DFT results

At the r2SCAN level, cubic Cs$_{6}$TeSO$_{8}$F$_{2}$ (F$\bar{4}$3m) shows a unit-cell volume of 1788 Å³ and a number of atoms in the cell of 72.
According to r2SCAN, trigonal Hf$_{4}$Zr$_{15}$N$_{20}$ (P$\bar{3}$m1) has a cell volume V of 476.2 Å³ and a number of atoms in the cell of 39.